Within r²SCAN, the (110) surface of Fr₂TlAlF₆ in Fm3̄m (9.6 Å thick film) is found to have a surface IP of 6.87 eV. Within HSE, the (110) surface of Ag₂CdSiSeS₃ in Cm (outermost layer a half-occupied layer of Se, subsurface Cd, from the bulk band edges) is found to have a surface IP of 5.90 eV. The (010) surface of Ga2Ti2O7 in P21/c (4.9 Å film) was studied in r2SCAN+D3(BJ)-ATM, where its surface IP equals 7.29 eV. Within r2SCAN+D4, the (001) surface of NaCuF3 in Pnma (10.7 Å film) is found to have a surface IP of 6.46 eV. Within r²SCAN, the (011̄2) surface of HgCd₂O₃ in R3̄m (outermost layer Cd, subsurface O, from the bulk band edges) is found to have a surface IP of 4.91 eV. The (010) surface of YS₂ in C2/m (8.5 Å thick film) was studied in MS0, where its surface IP equals 5.23 eV. Within r²SCAN, the (021) surface of brookite TiO₂ (outermost layer 2 O, subsurface Ti₂O, from the bulk band edges) is found to have a surface IP of 7.65 eV. When TiO2 (anatase, I41/amd) is measured, the surface ionisation energy is 7.3 eV (valence band maximum relative to vacuum). The (101̄1) surface of InSiO₃ in P3̄1m (outermost layer O, subsurface O and In, from the bulk band edges) was studied in HSE, where its surface IP equals 7.54 eV. The (-111) surface of C5H9CdClN2S3 in P-1 (ending in 3 H over H, from the bulk band edges) was studied in HSE, where its surface IP equals 6.61 eV. The (0001) surface of TlTmTe₂ in R3̄m (outermost layer a half-occupied layer of Tl, subsurface Te, from the bulk band edges) was studied in HSE (remark: 4f levels left out), where its surface IP equals 3.23 eV. The (001) surface of BaNd₂PtO₅ in P4/mbm (outermost layer a half-occupied layer of O, subsurface BaPt, from the bulk band edges) was studied in HSE (remark: 4f levels left out), where its surface IP equals 5.37 eV. The (110) surface of Cu₃PSe₃S in Cm (outermost layer a half-occupied layer of Cu, subsurface Se, from the bulk band edges) was studied in r²SCAN, where its surface IP equals 4.66 eV.